DFT results

Formula; Symmetry; Method; Result
magnesium cyanamide (MgCN2); R-3m; r2SCAN+rVV10; "unit cell volume (hexagonal axes) 128.5 Å³; number of formula units Z 3"
ZrNbCN; P4/mmm; DFT-r2SCAN; unit cell volume (4 atoms) 47.10 Å³
potassium yttrium actinium selenide (K3Y2AcSe6); C2/m; r2SCAN+rVV10; unit cell volume (24 atoms) 729.4 Å³
AsSeI; P3m1; DFT-r2SCAN; "unit cell volume 90.30 Å³; number of formula units Z 1"
Mg-Rh compound Mg4Rh; I4/m; DFT-r2SCAN; unit cell volume (10 atoms) 189.4 Å³
Sr-Mn-Zn-Sn compound Sr2Mn2ZnSn3; I4mm; DFT-PBEsol; "unit cell volume 411.8 Å³; number of atoms in the cell 16"
Ca-La-Cu-Al compound CaLaCuAl; F-43m; DFT-r2SCAN; unit cell volume (Z = 4) 405.6 Å³
Ta-Mn-Al compound TaMn4Al8; I4/mmm; BLYP; "unit cell volume 375.9 Å³; number of formula units Z 2"
Au-Cu compound Au2Cu3; C2/m; SOGGA; unit cell volume (10 atoms) 135.8 Å³
samarium terbium oxide (Sm3TbO6); R-3; DFT-r2SCAN; unit cell volume (hexagonal axes, Z = 6) 964.8 Å³
CuNi2GeO6; R3; DFT-r2SCAN; "unit cell volume (hexagonal axes) 281.0 Å³; number of atoms in the cell 30"
zircon-type yttrium orthovanadate; -; SevenNet-0+D3(BJ) (machine-learned potential); unit cell volume (24 atoms) 326.4 Å³
auric oxide (Au2O3); Fdd2; DFT-PBE; "unit cell volume 556.2 Å³; number of atoms in the cell 40"
zirconium titanium silver silicide (ZrTiAg2Si4); P4mm; DFT-PBEsol; "unit cell volume 125.8 Å³; number of formula units Z 1"
cadmium mercury bromide (CdHgBr4); P-4m2; DFT (LDA); "unit cell volume 181.3 Å³; number of atoms in the cell 6; volume per atom 30.21 Å³"
CsRu4Ge3; P4/mmm; r2SCAN+rVV10; "unit cell volume 173.6 Å³; number of atoms in the cell 8"
WHfO4; Pmmm; DFT-PBEsol; "unit cell volume 142.0 Å³; number of atoms in the cell 12; volume per atom 11.83 Å³"
iron beryllium boride (Fe2Be15B2); R-3m; DFT-r2SCAN; "unit cell volume (hexagonal axes) 434.9 Å³; number of formula units Z 3"
KMgRhF6; Pna21; rev-vdW-DF2; "unit cell volume 497.2 Å³; number of atoms in the cell 36"
LaCu4Zn2; I4/mmm; PET-OMat-S (machine-learned potential); "unit cell volume 220.9 Å³; number of atoms in the cell 14"
hafnium niobium titanium carbide (HfNb2TiC4); R3m; DFT-PBEsol; "unit cell volume (hexagonal axes) 264.9 Å³; number of atoms in the cell 24"
TiMoSeS; P3m1; PET-OMAD-S (machine-learned potential); "unit cell volume 60.00 Å³; number of formula units Z 1"
Hf-In-Al compound Hf4InAl; P-6m2; DFT-r2SCAN; "unit cell volume 124.0 Å³; number of formula units Z 1; volume per atom 20.67 Å³"
Y2BiO2; I4/mmm; rMS-RPBEl; unit cell volume (10 atoms) 205.6 Å³
Ag16Be8Ge7TeO32; C2; DFT-HSE06; "unit cell volume 1526 Å³; number of atoms in the cell 128"
Hg-Ag-Cu-Al compound Hg4AgCuAl2; R-3m; PET-OMat-S (machine-learned potential); "unit cell volume (hexagonal axes) 487.7 Å³; number of formula units Z 3"
Zn2Pt3O8; C2/m; DFT-r2SCAN; unit cell volume (Z = 2) 312.0 Å³
WSeTe; P6_3mc; PET-OMat-S+D3(BJ) (machine-learned potential); unit cell volume (Z = 2) 132.4 Å³
dysprosium scandium silicide (Dy2ScSi2); P4/mbm; DFT-r2SCAN; "unit cell volume 220.8 Å³; number of formula units Z 2"
indium (In); Im-3m; PET-OMat-S (machine-learned potential); unit cell volume (2 atoms) 55.32 Å³
CaCd3; Pm-3m; DFT-r2SCAN; unit cell volume (Z = 1) 98.32 Å³
rock-salt barium telluride; Fm-3m; SevenNet-0 (machine-learned potential); "unit cell volume 354.2 Å³; number of formula units Z 4; volume per atom 44.28 Å³"